Calculated properties

According to r2SCAN+rVV10, C₃H₈O₆P₂Zn (space group P2₁/c) has a m_e* at 11° from the (100) plane normal of 0.60 m0, a m_e* along b of 0.83 m0 and an electron effective mass at 11° from the c axis of 1.3 m0.
At the r2SCAN level, rhombohedral LaAlO3 (space group R-3c) shows an in-plane (ab) hole effective mass of 1.9 m0 and a m_h* along c of 1.6 m0.
According to r2SCAN with HSE06 band edges, vanadium on the Zn site in bismuth zinc vanadium oxide (BiZn₂VO₆) (space group P1̄) (site 2i at 0.28 0.39 0.67) has a (−1/0) defect level above the top of the valence band of 3.34 eV and a (−1/0) defect level below the bottom of the conduction band of 0.70 eV.
According to r2SCAN with spin–orbit coupling, electrons in RbAu3Se2 (space group P-3m1) has a thermopower S with 1e+18 carriers/cm³ at 300 K of -436 uV/K, a thermopower S with 1e+19 carriers/cm³ at 300 K of -242 uV/K, a thermopower S with 1e+20 carriers/cm³ at 300 K of -87 uV/K and a thermopower S with 1e+21 carriers/cm³ at 300 K of -41 uV/K.
According to r2SCAN, with independent particles, intermetallic MgZr₂Ga₂ (space group P4/mbm) has a film extinction coefficient at 193 nm of 2.46, a n_film(193 nm) of 1.79 and a thickness needed to block 193 nm light to OD 3 of 43 nm.
At the r2SCAN-L level, CaFeRhP2 (space group F222) (F222 order) (remark: doubtful: it includes the strain energy of another functional's geometry) shows a formation energy from the elements of -0.9 eV/atom.
According to r2SCAN, MoSi₂(110)/Si(001) interface with Ti substituted for Mo (1.12×10¹⁴ per cm²) (remark: another sort of site lies lower; an idealized interface; this method failed its lab check) has an electron Schottky barrier height of 0.57 eV and a hole Schottky barrier height of 0.21 eV.
At the r2SCAN with HSE06 band edges level, a Si-on-Ga substitution (Si_Ga) in orthorhombic AgGaS₂ (in the growth that favours it most) shows a formation energy (E_F = E_g/2) of 0.40 eV.
At the HSE06 level, intermetallic CoPtRh₃Al₃ (space group P4mm) shows a formation energy from the elements of -0.8 eV/atom.
At the r2SCAN with HSE06 band edges level, an Al-on-Zn substitution (Al_Zn) in mercury zinc sulfide (HgZn₂S₃) (space group Fdd2) (site 8a at 0 0 1.0, in the growth that favours it most) shows a formation energy (charge +1, Fermi level at VBM) of -1.27 eV and a formation energy (charge 0, Fermi level at VBM) of 0.82 eV.
According to r2SCAN+rVV10 with HSE06 band edges, a film of CuAlS₂(101) on YScO₃(001) has a VBO (CuAlS₂ relative to YScO₃) of 2.62 eV and a CBO (CuAlS₂ relative to YScO₃) of -0.55 eV.
According to r2SCAN+rVV10, C₁₀H₁₄N₂O₆S₂ (space group P2₁/c) has a shortest H–N distance of 1.03 Å, a shortest C–H distance of 1.08 Å, a shortest C–C bond length of 1.37 Å and a shortest O–S distance of 1.46 Å.